DFT results

formula; symmetry; functional; remark; result
CuHg2BSe2S2; Pmn21; SevenNet-l3i5 (machine-learned potential); -; unit-cell volume (Z = 2) 349.6 Å³
Ti4GeN2; Cmcm; r2SCAN meta-GGA; -; "unit-cell volume 345.9 Å³; number of atoms in the cell 28"
lutetium tungsten oxide (Lu₂WO₆); P4₂/mnm, No. 136; r2SCAN meta-GGA; -; "unit-cell volume 232.7 Å³; number of atoms in the cell 18"
Hf3ZrO8; P-42m; MACE-MPA-0 (machine-learned potential); doubtful: this method may have relaxed the cell to another structure than the given one; unit-cell volume (12 atoms) 136.9 Å³
K₃MoAsF₅; C2/m, No. 12; r²SCAN+U; -; "unit-cell volume (Z = 4) 800.4 Å³; volume per atom 20.01 Å³"
Te₂O₃Cl₂; P1̄, No. 2; rev-vdW-DF2; -; unit-cell volume (14 atoms) 275.2 Å³
lithium beryllium arsenide (LiBeAs); Pnma, No. 62; HSE06 hybrid DFT; -; "unit-cell volume 164.8 Å³; number of formula units Z 4"
Ag₅(PO₄)Te; P4/nmm, No. 129; HSE06 hybrid DFT; -; "unit-cell volume 371.6 Å³; number of formula units Z 2"
A15 V3Si; Pm-3n; DFT (PBEsol); -; unit-cell volume (8 atoms) 100.4 Å³
Au-Pb-Bi compound AuPbBi; Fddd, No. 70; r2SCAN meta-GGA; -; "unit-cell volume (Z = 16) 1270 Å³; volume per atom 26.45 Å³"
AlPO₄ (aluminum phosphate); I4₁, No. 80; r2SCAN meta-GGA; -; unit-cell volume (Z = 4) 327.4 Å³
Y-Mg compound Y₂Mg; Cmcm, No. 63; r2SCAN meta-GGA; -; "unit-cell volume 353.6 Å³; number of formula units Z 4; volume per atom 29.47 Å³"
LiY2AgS4; P2/m; r2SCAN meta-GGA; -; "unit-cell volume 168.4 Å³; number of formula units Z 1"
Ca-Pd-In compound CaPdIn₂; Cmcm, No. 63; MACE-MPA-0 (machine-learned potential); -; "unit-cell volume 373.1 Å³; number of formula units Z 4"
BaFeBO₄; P31c, No. 159; r²SCAN+U; -; unit-cell volume (14 atoms) 187.6 Å³
kappa-Co₃AlC; -; WC; -; "unit-cell volume 50.52 Å³; number of atoms in the cell 5; volume per atom 10.10 Å³"
CaCN₂ (calcium cyanamide); R3̄m, No. 166; DFT (PBEsol); -; "unit-cell volume (hexagonal axes) 171.7 Å³; number of atoms in the cell 12"
TeO₂ (tellurium dioxide); Fdd2, No. 43; HSE06 hybrid DFT; -; "unit-cell volume 388.9 Å³; number of atoms in the cell 24; volume per atom 16.20 Å³"
BiSbTe2; P3m1; r²SCAN+rVV10; -; "unit-cell volume 402.7 Å³; number of formula units Z 3"
Co-Cu compound Co₃Cu₂; C2/m, No. 12; SevenNet-l3i5 (machine-learned potential); -; unit-cell volume (10 atoms) 110.3 Å³
manganese platinum arsenide (MnPt₅As); P4/mmm, No. 123; DFT (PBEsol); -; unit-cell volume (Z = 1) 108.4 Å³
LaYCu2O6; R32; HSEsol; -; unit-cell volume (hexagonal axes, 30 atoms) 321.7 Å³
cubic perovskite lanthanum titanium trioxide; -; DFT (PBEsol); -; unit-cell volume (5 atoms) 59.69 Å³
barium copper phosphide (BaCu₈P₄); I4/m, No. 87; DFT (PBE); -; "unit-cell volume 405.1 Å³; number of atoms in the cell 26"
lanthanum scandium indium nitride (LaSc₃InN₅); P1, No. 1; r2SCAN meta-GGA; -; "unit-cell volume 1098 Å³; number of formula units Z 8; volume per atom 13.72 Å³"
Ti6SiGe5; C2; SevenNet-l3i5 (machine-learned potential); -; "unit-cell volume (Z = 2) 383.6 Å³; volume per atom 15.99 Å³"
Fe2HfO4; Fd-3m; PET-OMat-S (machine-learned potential); -; "unit-cell volume 696.4 Å³; number of atoms in the cell 56"
Cs₂SnIBr₅; I4mm, No. 107; r²SCAN+rVV10; -; "unit-cell volume 657.0 Å³; number of formula units Z 2"
Zr-Rh-In compound Zr₆RhIn₂; P6̄2m, No. 189; r2SCAN meta-GGA; -; unit-cell volume (9 atoms) 198.2 Å³
zirconium nickel silicide (ZrNi₂Si₂); I4/mmm, No. 139; HSEsol; -; unit-cell volume (Z = 2) 132.2 Å³
copper mercury gallium sulfide (CuHg₂GaS₄); Fmm2, No. 42; DFT (PBEsol); -; unit-cell volume (32 atoms) 692.7 Å³
protactinium plutonium zirconium nitride (Pa₂Pu₃ZrN₆); C2/m, No. 12; r2SCAN meta-GGA; -; "unit-cell volume 354.0 Å³; number of formula units Z 2; volume per atom 14.75 Å³"